DFT results

Compound  Symmetry  Method  Largest shear thickness coupling k2 [%]  Largest clamped film e31f [C/m²]  Largest harvesting figure [GPa]
half-Heusler VRuSb  F-43m, no. 216  DFT-r2SCAN  24.0  3.58  26.6
half-Heusler TbPtSb  -  DFT-r2SCAN  1.2  0.38  0.85
monoclinic Cd5(BO3)3F  Cm, no. 8  DFT-r2SCAN  10.2  1.16  12.8
monoclinic CdZn2O3  Cc, no. 9  DFT-r2SCAN  16.1  1.14  12.9
Sr9As4S15  R3m  r2SCAN+rVV10 and r2SCAN  2.7  0.26  0.78
monoclinic Ag2Al2TeS3  C2, no. 5  DFT-r2SCAN  4.4  0.38  1.9
AgCuIn2S4  I-42m  DFT-r2SCAN  2.7  0.31  0.9
half-Heusler ThPtSn  -  DFT-r2SCAN  3.0  0.71  2.3
orthorhombic Ca2TaWN5  Cmc21, no. 36  DFT-r2SCAN  4.0  0.89  5.3
tetragonal Al2CS  I-42d, no. 122  DFT-r2SCAN  0.1  0.15  0.3
Zn2MoO4(TeO3)  P21  DFT-r2SCAN  3.1  0.49  2.8
BiZnO3  R3  DFT-r2SCAN  5.4  1.12  5.6
tetragonal RhNbO4  I41md, no. 109  DFT-r2SCAN  4.0  1.71  8.3
Mg4TeSe3  R3m  r2SCAN+rVV10 and r2SCAN  3.1  0.22  0.8